First-principles data

| Crystal | Symmetry | Functional | Remark | Result | observed |
|---|---|---|---|---|---|
| tetragonal Zn2SiSe4 | #122 | SevenNet-0 (machine-learned potential) | - | elastic constant C44 16.83 GPa; Poisson's ratio (Hill average) 0.320; longitudinal speed of sound in a polycrystal 3.309 km/s; transverse speed of sound in a polycrystal 1.701 km/s; elastic Debye temperature 195.7 K | - |
| rhombohedral InAl6P6As | #160 | PET-MAD-S 1.6 (machine-learned potential) | - | elastic constant C44 37.63 GPa; Poisson's ratio (Hill average) 0.262; Vickers hardness (empirical estimate) 6.442 GPa; longitudinal speed of sound in a polycrystal 6.690 km/s; transverse speed of sound in a polycrystal 3.798 km/s; elastic Debye temperature 451.7 K | - |
| cubic Li (lithium) | #229 | optB86b-vdW | from a calculation that gave no moduli | elastic constant C44 10.8 GPa; elastic constant C66 10.8 GPa | C44 = 8.8 GPa (300 K) |
| tetragonal Y2MnNi4As3 | #115 | MACE-MPA-0 (machine-learned potential) | - | elastic constant C44 55.61 GPa; Poisson's ratio (Hill average) 0.323; longitudinal speed of sound in a polycrystal 4.970 km/s; transverse speed of sound in a polycrystal 2.540 km/s; elastic Debye temperature 336.8 K | - |
| Ti5Mo4Ir | P4/mmm | PET-OMAD-S (machine-learned potential) | - | elastic constant C44 21.70 GPa; Poisson's ratio (Hill average) 0.414; longitudinal speed of sound in a polycrystal 4.914 km/s; transverse speed of sound in a polycrystal 1.883 km/s; elastic Debye temperature 257.3 K | - |
| ilmenite-type magnesium metastannate | #148 | DFT-PBEsol | - | elastic constant C44 72.21 GPa; highest zone-centre vibration of the computed cell 615.5 cm⁻¹; Poisson's ratio (Hill average) 0.280; longitudinal speed of sound in a polycrystal 6.782 km/s; transverse speed of sound in a polycrystal 3.751 km/s; elastic Debye temperature 553.7 K | - |
| hexagonal Mg3Y3Rh2Zn | #189 | PET-OMAD-S (machine-learned potential) | - | elastic constant C44 43.42 GPa; Poisson's ratio (Hill average) 0.320; longitudinal speed of sound in a polycrystal 4.532 km/s; transverse speed of sound in a polycrystal 2.333 km/s; elastic Debye temperature 284.0 K | - |
| Ta2MoFe | Fm-3m | DFT-r2SCAN | - | elastic constant C44 93.22 GPa; Poisson's ratio (Hill average) 0.291; longitudinal speed of sound in a polycrystal 5.355 km/s; transverse speed of sound in a polycrystal 2.905 km/s; elastic Debye temperature 388.1 K | - |
| Ga2AlAsBi2 | P3m1 | PET-MAD-S 1.6 (machine-learned potential) | - | elastic constant C44 25.97 GPa; Poisson's ratio (Hill average) 0.260; longitudinal speed of sound in a polycrystal 3.671 km/s; transverse speed of sound in a polycrystal 2.091 km/s; elastic Debye temperature 225.1 K | - |
| rhombohedral Ga4AlAsBi4 | #160 | PET-OMAD-S (machine-learned potential) | - | elastic constant C44 17.73 GPa; Poisson's ratio (Hill average) 0.302; longitudinal speed of sound in a polycrystal 3.202 km/s; transverse speed of sound in a polycrystal 1.705 km/s; elastic Debye temperature 182.7 K | - |
| tetragonal Cs2MgSiTe4 | #121 | PET-OMat-S (machine-learned potential) | - | elastic constant C44 5.21 GPa; Poisson's ratio (Hill average) 0.295; longitudinal speed of sound in a polycrystal 2.381 km/s; transverse speed of sound in a polycrystal 1.284 km/s; elastic Debye temperature 124.9 K | - |
| tetragonal NiCuSn4 | #123 | MACE-MPA-0 (machine-learned potential) | - | elastic constant C44 7.71 GPa; highest zone-centre vibration of the computed cell 152.7 cm⁻¹; Poisson's ratio (Hill average) 0.397; longitudinal speed of sound in a polycrystal 3.459 km/s; transverse speed of sound in a polycrystal 1.431 km/s; elastic Debye temperature 171.6 K | - |